First-principles data

Within r2SCAN meta-GGA, Ga2TeSeS (space group Cc) (remark: signs depend on the cell's orientation) is found to have a second-harmonic coefficient (d33) of -35.6 pm/V, a second-harmonic coefficient (d32) of 16.2 pm/V, a second-harmonic coefficient (d31) of 13.8 pm/V, a second-harmonic coefficient (d11) of -11.1 pm/V, a second-harmonic coefficient (d12) of -4.90 pm/V and a second-harmonic coefficient (d13) of -3.87 pm/V.
Within r2SCAN meta-GGA, Cu2Ga2TeS3 (space group C2) (remark: signs depend on the cell's orientation) is found to have a second-harmonic coefficient (d23) of -38.1 pm/V, a second-harmonic coefficient (d22) of -31.9 pm/V, a second-harmonic coefficient (d14) of -28.6 pm/V and a second-harmonic coefficient (d16) of 2.22 pm/V.
ordered In₀.₇₅Ga₀.₂₅P (space group P-43m) was studied in r2SCAN meta-GGA (remark: signs depend on the cell's orientation), where its second-harmonic coefficient (d14) equals 66.8 pm/V.
GeO2N (space group Pm) was studied in r2SCAN meta-GGA (remark: signs depend on the cell's orientation), where its second-harmonic coefficient (d11) equals -1.42 pm/V, its second-harmonic coefficient (d12) equals 0.37 pm/V, its second-harmonic coefficient (d13) equals 0.13 pm/V, its second-harmonic coefficient (d33) equals 0.07 pm/V, its second-harmonic coefficient (d31) equals -0.04 pm/V and its second-harmonic coefficient (d32) equals 0.03 pm/V.
Within r2SCAN meta-GGA, lanthanum calcium borate (space group C2) (remark: signs depend on the cell's orientation) is found to have a second-harmonic coefficient (d16) of 1.24 pm/V, a second-harmonic coefficient (d22) of -0.84 pm/V, a second-harmonic coefficient (d23) of -0.37 pm/V and a second-harmonic coefficient (d14) of -0.05 pm/V.
ordered BeTe₀.₅Se₀.₅ (space group P-4m2) was studied in r2SCAN meta-GGA (remark: signs depend on the cell's orientation), where its second-harmonic coefficient (d31) equals 4.78 pm/V.
Within r2SCAN meta-GGA, Tb₄Na₅Si₄O₁₆F (space group I-4) (remark: signs depend on the cell's orientation) is found to have a second-harmonic coefficient (d31) of -0.14 pm/V and a second-harmonic coefficient (d14) of -0.01 pm/V.
BaSiTeO₆ (space group P312) was studied in r2SCAN meta-GGA (remark: signs depend on the cell's orientation), where its second-harmonic coefficient (d22) equals -2.87 pm/V.
Au2GeS3 (space group Cmc21) was studied in r2SCAN meta-GGA (remark: signs depend on the cell's orientation), where its second-harmonic coefficient (d32) equals -25.2 pm/V, its second-harmonic coefficient (d31) equals -14.1 pm/V and its second-harmonic coefficient (d33) equals -1.34 pm/V.
Within r2SCAN meta-GGA, ZnGaAlTe4 (space group I-4) (remark: signs depend on the cell's orientation) is found to have a second-harmonic coefficient (d14) of 65.6 pm/V and a second-harmonic coefficient (d31) of -8.26 pm/V.
Within r2SCAN meta-GGA, CaGeS₂ (space group Pmc2₁) (remark: signs depend on the cell's orientation) is found to have a second-harmonic coefficient (d31) of -59.0 pm/V, a second-harmonic coefficient (d33) of -14.5 pm/V and a second-harmonic coefficient (d32) of -14.2 pm/V.
CuPN2 (space group I-42d) was studied in r2SCAN meta-GGA (remark: signs depend on the cell's orientation), where its second-harmonic coefficient (d14) equals 5.61 pm/V.